[PBEsol] CoFeN2 [P-4m2]: unit-cell volume = 36.81 Å³, number of formula units Z = 1, volume per atom = 9.201 Å³
[HSE06] MgHg4Te5 [I-4]: cell volume (20 atoms) = 699.8 Å³
[HSE06] PtSi2 [Pnnm]: volume of the unit cell = 94.49 Å³, number of formula units Z = 2, volume per atom = 15.75 Å³
[PET-OMAD-S (machine-learned potential)] Ta2VMoC2 [P3m1]: cell volume V (Z = 1) = 75.15 Å³
[PBEsol] Pd7Cu5 [C2/m]: unit cell volume (Z = 2) = 320.2 Å³
[MACE-MPA-0 (machine-learned potential)] La10Sn6ICl [P-31m]: cell volume V (18 atoms) = 577.4 Å³
[PBE+D3(BJ)] GaAlP2 [R3m]: volume of the unit cell (hexagonal axes) = 243.7 Å³, number of formula units Z = 3, volume per atom = 20.31 Å³
[PBEsol] Al3GaN4 [P63mc]: conventional cell volume = 171.0 Å³, number of formula units Z = 2
[PBEsol] SnSi4 [Cm]: conventional cell volume = 452.6 Å³, number of formula units Z = 4, volume per atom = 22.63 Å³
[SevenNet-l3i5 (machine-learned potential)] GdGeO [C2/m]: conventional cell volume = 220.0 Å³, number of atoms in the cell = 12
[r2SCAN] WMoCo6 [P-6m2] (remark: doubtful): unit cell volume = 90.66 Å³, number of atoms in the cell = 8
[PET-OMAD-S (machine-learned potential)] V5Se4 [I4/m]: conventional cell volume (18 atoms) = 275.5 Å³
[r2SCAN] Cu15Si4 [I-43d]: conventional cell volume (Z = 4) = 888.4 Å³
[HSE06] TaVIr6Al4 [I4/mmm]: cell volume V (Z = 2) = 330.4 Å³, volume per atom = 13.77 Å³
[r2SCAN+rVV10] Sr3SiCl2 [Immm]: volume of the unit cell (12 atoms) = 367.7 Å³
[PBE] BaAgP [P63/mmc]: unit cell volume = 158.8 Å³, number of atoms in the cell = 6, volume per atom = 26.46 Å³